Simulation summary

CoZrO₃ (space group R3̄) | PBEsol | unit cell volume (hexagonal axes) 337.2 Å³ | number of atoms in the cell 30
Pb4Sn2S4TeSe (space group C2) | PET-OMat-S (machine-learned potential) | conventional cell volume 682.3 Å³ | number of formula units Z 2
Cs₃InF₄ (space group R3m) | SevenNet-l3i5 (machine-learned potential) | volume of the unit cell (hexagonal axes) 687.8 Å³ | number of formula units Z 3 | volume per atom 28.66 Å³
RbCrCl3 (space group P3121) | r2SCAN+U | unit cell volume 379.8 Å³ | number of formula units Z 3
quaternary Heusler MnCoNiSn | PBE | unit cell volume 220.6 Å³ | number of atoms in the cell 16
SrRu₂O₆ (space group P3̄1m) | MACE-MPA-0 (machine-learned potential) | conventional cell volume 130.9 Å³ | number of atoms in the cell 9
YTi₂O₅ (space group Pmn2₁) | r2SCAN+U | unit cell volume (16 atoms) 204.5 Å³ | volume per atom 12.78 Å³
Hf3ZrBN3 (space group Pm-3m) | r²SCAN | volume of the unit cell 97.84 Å³ | number of atoms in the cell 8 | volume per atom 12.23 Å³
CaMgCl₄ (space group P4/mmm) | PBEsol | volume of the conventional unit cell 134.9 Å³ | number of atoms in the cell 6
HfTeSe (space group P3m1) | optB88-vdW | volume of the unit cell 86.18 Å³ | number of formula units Z 1
rocksalt KI | PBE | unit cell volume 366.7 Å³ | number of formula units Z 4
HfSi7C8 (space group P3m1) | PET-OMAD-S (machine-learned potential) | unit cell volume (Z = 1) 175.9 Å³ | volume per atom 10.99 Å³
Li₂ZrO₃ (space group Cmmm) | SevenNet-0+D3(BJ) (machine-learned potential) | volume of the unit cell (12 atoms) 129.9 Å³ | volume per atom 10.83 Å³
CaSe·2H₂O (space group P4mm) | r2SCAN+rVV10 | unit cell volume (Z = 1) 87.92 Å³ | volume per atom 10.99 Å³
V₁₆Cd₈C₁₁ (space group P2/m) | r²SCAN | cell volume 431.6 Å³ | number of formula units Z 1 | volume per atom 12.33 Å³
Zr₆Os₂Ir (space group I4/mmm) | r²SCAN | conventional cell volume 345.8 Å³ | number of atoms in the cell 18